Computed values

According to r²SCAN, AgZn2BO4 (I-42m) has a maximum Pockels coefficient r_max of 2.44 pm/V, a largest EO figure of merit n³r of 21.9 pm/V and a highest n³r normalized by the relative permittivity in the field direction of 2.14 pm/V. According to r²SCAN, orthorhombic RuAsP (Pmn21) has a maximum Pockels coefficient r_max of 0.98 pm/V, a largest EO figure of merit n³r of 88.2 pm/V and a highest n³r normalized by the relative permittivity in the field direction of 3.17 pm/V. According to r²SCAN, tetragonal Y2TiMoO8 (I-4) has a maximum Pockels coefficient r_max of 4.36 pm/V, a largest EO figure of merit n³r of 42.9 pm/V and a highest n³r normalized by the relative permittivity in the field direction of 2.55 pm/V. According to r²SCAN, tetragonal Cu4ZrSe4 (I-42m) has a maximum Pockels coefficient r_max of 3.03 pm/V, a largest EO figure of merit n³r of 76.7 pm/V and a highest n³r normalized by the relative permittivity in the field direction of 7.92 pm/V. According to r²SCAN, trigonal ZnHfN2 (P3m1) has a maximum Pockels coefficient r_max of 3.21 pm/V, a largest EO figure of merit n³r of 67.3 pm/V and a highest n³r normalized by the relative permittivity in the field direction of 1.83 pm/V. At the r²SCAN level, GePN3 (P21) shows a maximum Pockels coefficient r_max of 1.72 pm/V, a largest EO figure of merit n³r of 15.1 pm/V and a highest n³r normalized by the relative permittivity in the field direction of 1.76 pm/V. At the r²SCAN level, trigonal ZnGeTeO6 (P312) shows a maximum Pockels coefficient r_max of 0.63 pm/V, a largest EO figure of merit n³r of 5.14 pm/V and a highest n³r normalized by the relative permittivity in the field direction of 0.40 pm/V. According to r²SCAN and r²SCAN+rVV10, hexagonal BaBr2 (P-62m) has a maximum Pockels coefficient r_max of 0.41 pm/V, a largest EO figure of merit n³r of 2.76 pm/V and a highest n³r normalized by the relative permittivity in the field direction of 0.30 pm/V.